First-principles data

formula; symmetry; functional; result
K2H4FeS2O10; P-1, no. 2; r2SCAN; "volume of the unit cell 220.3 Å³; number of atoms in the cell 19"
Sr2Pd3Bi5 intermetallic; Cmc21, no. 36; r2SCAN+rVV10; "volume of the conventional unit cell (40 atoms) 1034 Å³; volume per atom 25.86 Å³"
Nb2CAs MAX phase; -; vdW-DF3-opt2; "volume of the unit cell 114.1 Å³; number of formula units Z 2"
niobium phosphide (NbP); I41md, no. 109; LDA; "unit cell volume (Z = 4) 122.1 Å³; volume per atom 15.27 Å³"
Sc4IrPt2 intermetallic; R-3m, no. 166; r2SCAN; "volume of the conventional unit cell (hexagonal axes, 21 atoms) 403.2 Å³; volume per atom 19.20 Å³"
ordered ZnS0.5Se0.5; P3m1, no. 156; Stillinger-Weber (force field); "cell volume V (4 atoms) 85.70 Å³; volume per atom 21.42 Å³"
manganese cobalt arsenide (Mn3Co2As5); R-3m, no. 166; r2SCAN; cell volume (hexagonal axes, 30 atoms) 479.1 Å³
beryllium sulfide (BeS); R3m, no. 160; r2SCAN; conventional cell volume (hexagonal axes, Z = 15) 433.5 Å³
magnesium zirconium oxide (MgZr2O5); Cmcm, no. 63; SevenNet-l3i5 (machine-learned potential); "conventional cell volume 446.6 Å³; number of formula units Z 4"
InGa3As3Sb; P3m1; LDA; "unit-cell volume 199.1 Å³; number of formula units Z 1"
GaCo3Ta3SiAs; C2221, no. 20; r2SCAN; "volume of the conventional unit cell 538.2 Å³; number of formula units Z 4; volume per atom 14.95 Å³"
Al2Ga2N3As; Cmm2, no. 35; LDA; "unit cell volume 209.6 Å³; number of atoms in the cell 16"
ZnNSe3; C2/m; PBE+D3(BJ); cell volume (20 atoms) 389.6 Å³
Ga6N5P; R3, no. 146; r2SCAN; "unit cell volume (hexagonal axes) 457.2 Å³; number of formula units Z 3"
gold iridium sulfide (AuIrS2); R-3m, no. 166; LDA; "unit cell volume (hexagonal axes) 223.4 Å³; number of formula units Z 3; volume per atom 18.62 Å³"
MgAgSb; I-4c2; r2SCAN+rVV10; unit cell volume (Z = 16) 1061 Å³